{"formula": "monoclinic Cu2La2Ba2Se3S3", "sg": "Pm, no. 6", "case": "+4.5% (001) biaxial strain", "xc": "PBEsol", "volume [Å³ per atom]": 28.5}
{"formula": "LaTiF7", "sg": "P21/c", "xc": "r2SCAN", "volume [Å³ per atom]": 15.5}
{"formula": "Tm2Te5", "sg": "Cmcm", "xc": "r²SCAN+D4", "volume [Å³ per atom]": 28.9}
{"formula": "rhombohedral BiRbSe2", "sg": "R-3m, no. 166", "xc": "PBEsol", "volume [Å³ per atom]": 31.4}
{"formula": "orthorhombic RhLaB", "sg": "Amm2, no. 38", "xc": "r2SCAN", "volume [Å³ per atom]": 17.9}
{"formula": "monoclinic PbZrBaO5", "sg": "C2/c, no. 15", "case": "+0.5% (100) biaxial strain", "xc": "MACE-MPA-0 (machine-learned potential)", "volume [Å³ per atom]": 17.5}
{"formula": "hexagonal Al3Zr5", "sg": "P63/mcm, no. 193", "xc": "r2SCAN", "volume [Å³ per atom]": 20.8}
{"formula": "rhombohedral Co3PdGeSi3", "sg": "R3, no. 146", "case": "under an applied pressure of 20 GPa", "xc": "MS-B86bl", "volume [Å³ per atom]": 10.9}